Within GGA-PBEsol, In$_3$Al$_2$N$_5$ (I$\bar{4}$m2, tetragonal) is found to have a unit-cell volume (20 atoms) of 265.6 Å³.

Within r²SCAN, Mg$_4$Al$_5$ (P6$_3$/mmc, hexagonal) is found to have a unit-cell volume of 374.8 Å³, a number of atoms in the cell of 18 and a volume per atom of 20.82 Å³.

Within r²SCAN, ScFe4B4 (P42/n) is found to have a unit-cell volume of 180.9 Å³ and a number of formula units Z of 2.

Rh$_6$InGe$_4$ (P$\bar{6}$m2, hexagonal) was studied in GGA-PBE, where its unit-cell volume equals 171.7 Å³, its number of atoms in the cell equals 11 and its volume per atom equals 15.61 Å³.

Within SevenNet-0 (machine-learned potential), TiSe (Pnma, orthorhombic) is found to have a unit-cell volume (8 atoms) of 140.8 Å³.

Within r²SCAN, BaSb (P$\bar{6}$2m, hexagonal) is found to have a unit-cell volume of 524.8 Å³, a number of formula units Z of 6 and a volume per atom of 43.73 Å³.

Within WC, ZrSiC$_2$ (R3m, rhombohedral) is found to have a unit-cell volume (hexagonal axes, Z = 3) of 157.7 Å³.

Within PET-OMat-S (machine-learned potential), Al$_3$Cu$_3$SeS$_5$ (P31m, trigonal) is found to have a unit-cell volume (12 atoms) of 206.2 Å³.

Within r²SCAN, TiNi$_2$Be (Fm$\bar{3}$m, cubic) is found to have a unit-cell volume (Z = 4) of 178.2 Å³.

Mg$_7$Zn$_2$As$_2$Te$_6$ (P$\bar{4}$m2, tetragonal) was studied in r2SCAN+rVV10, where its unit-cell volume equals 501.5 Å³, its number of atoms in the cell equals 17 and its volume per atom equals 29.50 Å³.

SrRhSb (P21/c) was studied in r2SCAN+rVV10, where its unit-cell volume (Z = 4) equals 307.4 Å³.

Sc$_3$Pt$_2$In (P4/mmm, tetragonal) was studied in r²SCAN, where its unit-cell volume (Z = 1) equals 116.2 Å³ and its volume per atom equals 19.37 Å³.